Calculations on NiSe2 [P2/m] with r2SCAN+rVV10 yield a total spin moment of 0.00 μB/formula unit. Calculations on intermetallic V2MnIr9 [P4/mmm] with DFT-HSE06 (remark: not the ground state) yield a total spin moment of 3.53 μB/formula unit.